compound  space group  theory  result
CsNb30C15O6  Cm  r2SCAN  unit-cell volume 1518 Å³; number of formula units Z 2; volume per atom 14.60 Å³
Pd4Mn2NaO12  P2/m, monoclinic  r²SCAN+U  cell volume V (19 atoms) 263.5 Å³
V2WC  Cmcm, orthorhombic  r2SCAN  unit cell volume 180.9 Å³; number of atoms in the cell 16
Al5As3Se3  Pmm2, orthorhombic  r²SCANh  cell volume 263.9 Å³; number of formula units Z 1